[r²SCAN+rVV10] KBa2GdTe4 (space group I-4m2, #119): density = 5.23 g/cm³, cohesive energy of the solid = 4.22 eV per atom
[r²SCAN] Mg2BN2H (space group Imm2, #44): density = 1.85 g/cm³, cohesive energy of the solid = 4.43 eV per atom
[r²SCAN+U] CsCo2O4 (space group I4/mmm, #139): density = 4.69 g/cm³, density of states at the Fermi energy = 0.537 per eV per atom
[PBE] Li2SnF6 (space group C2/m): density = 2.78 g/cm³, formation energy with respect to competing phases = -117 meV/atom, cohesive energy of the solid = 4.22 eV per atom
[r²SCAN+rVV10] CaLa2Te4 (space group I-42d, #122): density = 6.13 g/cm³, formation energy with respect to competing phases = 19 meV/atom, cohesive energy of the solid = 4.83 eV per atom
[r²SCAN+rVV10] Th3USb5 (space group P63/mcm): density = 10.12 g/cm³, cohesive energy of the solid = 5.26 eV per atom, density of states at the Fermi energy = 0.646 per eV per atom
[r²SCAN+rVV10] Rb3Sb7 (space group R3c, #161): density = 4.37 g/cm³, formation energy with respect to competing phases = 31 meV/atom, cohesive energy of the solid = 2.53 eV per atom
[r²SCAN+U] KCrF3 (space group C2/m, #12): density = 3.38 g/cm³, formation energy with respect to competing phases = 39 meV/atom